Computed values

Q: What does DFT-r2SCAN give for Hf2ZrTa3Mn6 (Cmmm)?
A: The mean distance from Zr to its 8 nearest neighbours is 2.733 Å.